| Crystal | Symmetry | Case | Method | Result | observed |
|---|---|---|---|---|---|
| Mo$_{7}$C$_{2}$ | Cmc2$_{1}$ | - | r2SCAN | computed VBM–CBM gap 0.00 eV | - |
| MnMg$_{2}$BaH$_{8}$ | P4$_{2}$/mmc | - | r2SCAN | ΔE to next VB (same spin) 0.06 eV | - |
| anti-K2NiF4-type Bi$_{2}$Ca$_{4}$O | - | - | r2SCAN's bands fitted to HSE06's (with spin-orbit coupling) | E$_{CBM}$ − E$_{VBM}$ of the bands used (HSE06+SOC) 0.90 eV | - |
| rock-salt rubidium bromide | Fm$\bar{3}$m | - | PBE0 | incompressibility 13 GPa | bulk modulus = 13.23 GPa (rocksalt, 298 K, isothermal, from compiled elastic constants) |
| Cu$_{2}$GdNaF$_{8}$ | I422 | - | r2SCAN | electron density-of-states effective mass 3.7 m0; effective density of states at the conduction band edge at room temperature 1.8e+20 per cm³; energy separation to the next conduction band of the same spin 0.17 eV; spin splitting between the conduction band edges 2.73 eV; effective hole mass 24 m0; m$_{dh}$* 9.4 m0 | - |
| ordered Mg$_{0.5}$Zn$_{0.5}$S | Cm | at 600 K | r2SCAN | third- to second-order force ratio F$_{3}$/F$_{2}$ in percent at classical thermal displacements 30; percentage contribution of four-phonon processes to the scattering of heat-carrying phonons 16; percentage of κ$_{lat}$ carried by phonon coherences 3 | - |
| NiMgO$_{3}$ | Pnma | - | r2SCAN+U | electron density-of-states effective mass 2.1 m0; effective density of states at the conduction band edge at room temperature 7.8e+19 per cm³; ΔE to next CB 0.00 eV; effective hole mass 3.2 m0; m$_{dh}$* 12 m0; 300 K effective density of valence-band states N$_{V}$ 1.1e+21 per cm³ | - |
| L12 CdPt$_{3}$ | - | - | SCAN | cell volume per atom 15.6 Å^3/atom | - |